Calculated properties

formula; space group; case; method; remark; lowest zone-center optical phonon frequency (negative if imaginary) [cm⁻¹]
Au3AgZn4; R-3m; -; HSE06; -; 40.76
MgCuZn2; Cmmm; -; PBEsol; doubtful: it relaxed to a cell whose proportions differ from the given one's by over 8%; 109.1
monoclinic Ba2SrPbPt2O6; Cm, no. 8; (010)-plane biaxial strain: +0.8%; SevenNet-l3i5 (machine-learned potential); -; -39.57
trigonal Hg3Cd5S5Se3; P3m1, no. 156; -; Stillinger-Weber (force field); -; 24.64